AgCuGa2O4 (P-6m2) by r²SCAN → volume of the conventional unit cell (8 atoms) 91.84 Å³
V3GaC2 (P63/mmc) by PET-OMat-S (machine-learned potential) → unit cell volume (12 atoms) 132.9 Å³
alpha-cesium lead tribromide by r2SCAN+rVV10 → conventional cell volume (5 atoms) 203.6 Å³
B6AsSb5 (P3m1) by TPSS → unit-cell volume 211.0 Å³, number of formula units Z 1, volume per atom 17.58 Å³
Zr₅AgPb₃ intermetallic (P6₃/mcm) by r²SCAN → conventional cell volume 404.1 Å³, number of atoms in the cell 18
CaNiGa3Ge (I4mm) by r²SCAN → unit cell volume (24 atoms) 420.5 Å³
palladium selenide (Pd₄Se) (P4̄2₁c) by r²SCAN → conventional cell volume (10 atoms) 158.7 Å³
rubidium lanthanum sulfide (RbLaS₂) (R3̄m) by r²SCAN → unit cell volume (hexagonal axes) 370.7 Å³, number of formula units Z 3
Na₄NiO₆Te (P1̄) by PBE+U → volume of the conventional unit cell (Z = 2) 286.8 Å³, volume per atom 11.95 Å³
hafnium zirconium molybdenum nitride (HfZrMoN₂) (R3m) by r2SCAN+SOC → volume of the conventional unit cell (hexagonal axes, Z = 3) 195.5 Å³
zirconium diphosphide (ZrP₂) (P6/mmm) by HISS → unit cell volume (3 atoms) 48.02 Å³
lanthanum nickel silicide (La₂Ni₃Si₂) (C2/m) by r²SCAN → volume of the conventional unit cell (14 atoms) 249.9 Å³
Zr2IrNi3Si4 (P-4m2) by r²SCAN → unit-cell volume 139.6 Å³, number of formula units Z 1, volume per atom 13.96 Å³
luzonite-type InGa3P4 (P-43m) by PBEsol+D3 → volume of the conventional unit cell 171.0 Å³, number of formula units Z 1
NaLiZnSe2 (P3m1) by SevenNet-0+D3(BJ) (machine-learned potential) → conventional cell volume 101.2 Å³, number of formula units Z 1
Y2PbZrO6 (R32) by MACE-MPA-0+D3(BJ) (machine-learned potential) → unit cell volume (hexagonal axes) 447.4 Å³, number of formula units Z 3
NbO (Pm-3m) by GGA-PBE → unit cell volume 75.90 Å³, number of formula units Z 3, volume per atom 12.65 Å³
Ag32Cu15Ga2O4(PO4)15 (P1) by r²SCAN → unit cell volume (128 atoms) 1659 Å³
Nb₂Mo₅ intermetallic (I4/mmm) by r²SCAN → volume of the conventional unit cell (14 atoms) 227.4 Å³
HfSiC2 (R3m) by GGA-PBE → volume of the conventional unit cell (hexagonal axes, Z = 3) 160.4 Å³, volume per atom 13.37 Å³
strontium bismuth vanadium oxide (Sr₁₂BiV₇O₃₂) (P1) by r²SCAN → unit cell volume (Z = 1) 749.8 Å³
alpha-gallium germanium telluride by r2SCAN+rVV10 → volume of the conventional unit cell (hexagonal axes, 18 atoms) 498.1 Å³, volume per atom 27.67 Å³
In2Ga3AlSb2As4 (Cm) by r²SCAN → conventional cell volume (24 atoms) 638.6 Å³, volume per atom 26.61 Å³
Na2HfTeO6 (R-3) by MACE-MPA-0 (machine-learned potential) → unit cell volume (hexagonal axes) 367.7 Å³, number of atoms in the cell 30, volume per atom 12.26 Å³